Calculated properties

Formula & Symmetry & System & Theory & Remark & net spin moment [Bohr magnetons per atom] \\
\hline
gillardite (Cu$_3$Ni(OH)$_6$Cl$_2$) & - & - & r2SCAN+U & - & 0.00 \\
strontium rhodium antimonide (SrRh$_2$Sb$_2$) & P4/nmm & - & DFT (r2SCAN) & - & 0.00 \\
MnAuSe4 & P2/m & - & DFT (r2SCAN) & - & 0.67 \\
barium cerium silver selenide (BaCeAgSe$_3$) & Cmcm & - & r2SCAN+rVV10 & - & 0.17 \\
scandium hafnium nitride (ScHf$_6$N$_8$) & Fm$\bar{3}$m & - & DFT (r2SCAN) & - & 0.00 \\
Gd-Cu-Tl compound Gd$_2$Cu$_2$Tl & Cmmm & - & DFT (r2SCAN) & - & 3.03 \\
TlGeSe$_3$ & Cc & - & r2SCAN+rVV10 & - & 0.00 \\
lanthanum aluminum molybdenum oxide (La$_3$Al$_2$MoO$_9$) & P$\bar{3}$m1 & - & r2SCAN+U & - & 0.00 \\
calcium iron nitride (Ca$_2$FeN$_2$) & C2/m & - & DFT (r2SCAN) & - & 0.00 \\
C$_{15}$H$_{15}$Hf & P6$_3$/m & - & r2SCAN+rVV10 & - & 0.03 \\
FeCo4Ni2CuB4 & Pm & - & DFT (r2SCAN) & - & 0.00 \\
barium praseodymium nickel oxide (BaPr$_3$Ni$_2$O$_8$) & Amm2 & - & r2SCAN+U & 4f moments left out; the magnetic order is undecided & 0.21 \\
wurtzite-stannite Ag$_2$ZnSiS$_4$ & - & - & DFT (r2SCAN) & - & 0.00 \\
titanium tin oxide (TiSn$_3$O$_8$) & Pc & - & DFT (r2SCAN) & - & 0.00 \\
Mn-Zn compound Mn$_8$Zn & I4/mmm & - & DFT (PBEsol) & doubtful & 0.51 \\
Rh-Pd-Cu compound RhPd$_2$Cu & P4/mmm & - & DFT (r2SCAN) & - & 0.46 \\
Tm$_3$As$_2$S$_3$ & I4/mmm & - & DFT (r2SCAN) & 4f moments left out & 0.00 \\
Na$_2$BaMnP$_2$O$_8$ & P$\bar{3}$m1 & - & revTPSS & - & 0.36 \\
Fe-Co-Al compound FeCoAl & I4mm & on the lattice of FeCoGa & hybrid DFT (HSE06) & - & 1.45 \\
manganese cobalt ruthenium boride (MnCo$_2$Ru$_2$B) & P6$_3$/mmc & - & DFT (r2SCAN) & - & 0.00 \\
Fe-Co compound Fe$_7$Co & R$\bar{3}$m & - & DFT (r2SCAN) & - & 2.54 \\
La-Mg-Co compound La$_2$MgCo$_2$ & P4/mbm & - & DFT (r2SCAN) & - & 0.00 \\
sodium protactinium titanium sulfide (Na$_2$PaTi$_2$S$_6$) & C2/m & - & DFT (r2SCAN) & - & 0.00 \\
Ce5Ga3 & I4/mcm & - & DFT (r2SCAN) & - & 0.78 \\